{"formula": "NASICON-type NaZr2(PO4)3", "case": "mobile electrons", "xc": "HSE06 + spin-orbit coupling", "remark": "The electrons are so heavy that they may hop rather than move in bands, which the calculation assumes", "S at carrier concentration 1e+18 cm⁻³ and T = 300 K [μV K⁻¹]": -718, "S at carrier concentration 1e+19 cm⁻³ and T = 300 K [μV K⁻¹]": -520, "S at carrier concentration 1e+20 cm⁻³ and T = 300 K [μV K⁻¹]": -321, "S at carrier concentration 1e+21 cm⁻³ and T = 300 K [μV K⁻¹]": -114}
{"formula": "kravtsovite (PdAg2S)", "case": "holes", "xc": "HSE06 + spin-orbit coupling", "S at carrier concentration 1e+18 cm⁻³ and T = 300 K [μV K⁻¹]": 2, "S at carrier concentration 1e+19 cm⁻³ and T = 300 K [μV K⁻¹]": 2, "S at carrier concentration 1e+20 cm⁻³ and T = 300 K [μV K⁻¹]": 2, "S at carrier concentration 1e+21 cm⁻³ and T = 300 K [μV K⁻¹]": 7}
{"formula": "NaAuO2", "sg": "Cmcm", "case": "holes", "xc": "HSE06 + spin-orbit coupling", "S at carrier concentration 1e+18 cm⁻³ and T = 300 K [μV K⁻¹]": 621, "S at carrier concentration 1e+19 cm⁻³ and T = 300 K [μV K⁻¹]": 424, "S at carrier concentration 1e+20 cm⁻³ and T = 300 K [μV K⁻¹]": 238, "S at carrier concentration 1e+21 cm⁻³ and T = 300 K [μV K⁻¹]": 104}
{"formula": "BiCdO2Cl", "sg": "P21/m", "case": "holes", "xc": "r²SCAN + spin-orbit coupling", "S at carrier concentration 1e+18 cm⁻³ and T = 300 K [μV K⁻¹]": 661, "S at carrier concentration 1e+19 cm⁻³ and T = 300 K [μV K⁻¹]": 464, "S at carrier concentration 1e+20 cm⁻³ and T = 300 K [μV K⁻¹]": 272, "S at carrier concentration 1e+21 cm⁻³ and T = 300 K [μV K⁻¹]": 116}